{"compound": "rhombohedral NSr2", "space_group": "No. 166", "method": "r2SCAN+rVV10", "volume of the unit cell (hexagonal axes) [Å³]": 263.8, "number of atoms in the cell": 9, "volume per atom [Å³]": 29.31}
{"compound": "tetragonal FeNi4Pd3", "space_group": "No. 139", "method": "SevenNet-l3i5 (machine-learned potential)", "volume of the unit cell (16 atoms) [Å³]": 204.0}
{"compound": "tetragonal Ga2SmZn2", "space_group": "No. 139", "method": "r2SCAN", "volume of the unit cell (Z = 2) [Å³]": 183.4}
{"compound": "trigonal BeORu2", "space_group": "No. 156", "method": "r2SCAN", "volume of the unit cell (16 atoms) [Å³]": 165.4}
{"compound": "tetragonal BeHg3S4", "space_group": "No. 121", "method": "MS0", "volume of the unit cell (Z = 2) [Å³]": 357.8}
{"compound": "rhombohedral SSe3Sn5Te", "space_group": "No. 160", "method": "r2SCAN", "volume of the unit cell (hexagonal axes) [Å³]": 846.3, "number of formula units Z": 3}
{"compound": "cubic Co2MnZn", "space_group": "No. 225", "method": "MACE-MPA-0 (machine-learned potential)", "volume of the unit cell (16 atoms) [Å³]": 189.6}
{"compound": "tetragonal MnSbTi", "space_group": "No. 129", "method": "r2SCAN", "volume of the unit cell [Å³]": 102.7, "number of atoms in the cell": 6}
{"compound": "monoclinic CuO6PtW", "space_group": "No. 7", "method": "r2SCAN+U", "volume of the unit cell [Å³]": 196.7, "number of formula units Z": 2}
{"compound": "rhombohedral Mg3S7Zn4", "space_group": "No. 160", "method": "r2SCAN", "volume of the unit cell (hexagonal axes, 42 atoms) [Å³]": 875.6}
{"compound": "orthorhombic AlIn2N2Sb", "space_group": "No. 44", "method": "PBEsol", "volume of the unit cell (12 atoms) [Å³]": 225.8}
{"compound": "murashkoite (FeP)", "method": "PET-OMat-S (machine-learned potential)", "volume of the unit cell [Å³]": 90.54, "number of formula units Z": 4}